Simulation summary

r2SCAN+rVV10 run on AlV3C2 [#194] finished: unit-cell volume (Z = 2) = 129.7 Å³, volume per atom = 10.81 Å³
PET-OMat-S (machine-learned potential) run on AlCu2Ba [#194] finished: unit-cell volume (Z = 2) = 185.1 Å³